| crystal | space group | case | functional | remark | result |
|---|---|---|---|---|---|
| Sc2Se3 | No. 12 | N_Se, site 4i at 0.26 0 0.75 | HSE06 | - | (0/-) charge transition level above the VBM 0.01 eV; (0/-) charge transition level below the CBM 1.39 eV |
| ScAuAl | P-62m | - | r²SCAN | - | perceptual lightness L* 78; CIELAB a* -1; CIELAB b* (+ yellow, − blue) 2; colour coordinate C* (CIELAB) 3 |
| La2O7SrW | No. 14 | - | r²SCAN | - | bandgap pressure coefficient αP -18.6 meV/GPa; calculated hydrostatic deformation potential of the gap (dE_g/dlnV) 1.95 eV; calculated volume deformation potential of the minimum direct band gap 1.63 eV; bulk modulus B 105 GPa |
| Ba3Mn2O8 | No. 166 | - | Boltzmann equation in r2SCAN+U | without scattering by spins | lattice thermal conductivity anisotropy κ_max/κ_min at 300 K (r2SCAN+U, BTE) 1.19; κ_lat along the lowest-conductivity axis (T = 300 K, BTE, r²SCAN+U) 0.93 W/m-K; r2SCAN+U direction-averaged lattice thermal conductivity κL at 300 K 0.98 W/m-K |
| ScTiAu2 | Pmm2 | 1 + 1 superlattice | PBEsol+DMFT | - | max. long-lived d moment (PM state) 0.584 Bohr magnetons; max. d-shell μ_inst 1.747 Bohr magnetons; m*/m_band 1.411 |
| MgSe4SnSr | No. 43 | - | r2SCAN+rVV10 | - | electron DOS effective mass 1.4 m₀; CB effective density of states at 300 K 4e+19 cm⁻³; gap to the next-higher conduction band 0.00 eV; effective mass (holes) 1.3 m₀; mdh* 2.4 m₀; hole effective density of states (Nv) at 300 K 9.6e+19 cm⁻³ |
| AuCsRbSb | No. 11 | - | r2SCAN+rVV10 | - | calculated energy gap 1.16 eV |
| BaGe2O7Ti | No. 5 | - | r²SCAN | - | per-atom electron population of the occupied Ge(4p) states 1.0; occupied Ge 4p band centre relative to the VBM -4.07 eV; per-atom electron population of the occupied O(2p) states 5.0; occupied O 2p band centre relative to the VBM -2.29 eV |
| AgCs2F6Ga | No. 225 | - | r²SCAN | - | electric field gradient (EFG) Vzz at cesium nuclei 0.00 ×10²¹ V/m²; electric field gradient (EFG) Vzz at silver nuclei 0.00 ×10²¹ V/m²; electric field gradient (EFG) Vzz at gallium nuclei 0.00 ×10²¹ V/m²; electric field gradient (EFG) Vzz at fluorine nuclei 10.7 ×10²¹ V/m²; EFG asymmetry (F) 0.00 |
| AlSiSe | R-3m | - | r2SCAN+rVV10 | - | electron effective mass m* 0.60 m₀ |
| Co2O8PaU | No. 119 | - | HSE06 | - | calculated smallest valence-to-conduction band separation at the same k-point 2.48 eV; calculated E_gap with SO coupling 2.00 eV |
| Ir/AlP(001) contact | - | - | r2SCAN with HSE06 band edges | this method failed a lab check: a barrier's change between two contacts on one III–V crystal; this method failed a lab check: a barrier's change between two nitrides or other such compounds on Si or Ge | n-type Schottky barrier height 0.61 eV; p-type Schottky barrier height 1.65 eV |
| F6MnSn2 | No. 15 | - | r2SCAN+U | - | second-order elastic constant C11 21.3 GPa; second-order elastic constant C12 3.6 GPa; second-order elastic constant C13 2.0 GPa; second-order elastic constant C22 32.4 GPa; second-order elastic constant C23 7.4 GPa; second-order elastic constant C33 26.3 GPa |
| CaPt2ScTi | No. 119 | - | r²SCAN | - | ρ × λ (worst axis) 17.3 ×10⁻¹⁶ Ω m² |
| o-P2Si | No. 55 | - | HSE06 with spin-orbit coupling, on the junction's k-mesh | - | calculated Eg of the junction material (with SOC) 1.88 eV |
| CuLaTe2 | No. 10 | - | r2SCAN+rVV10 | - | mean atomic volume 30.3 Å³ per atom |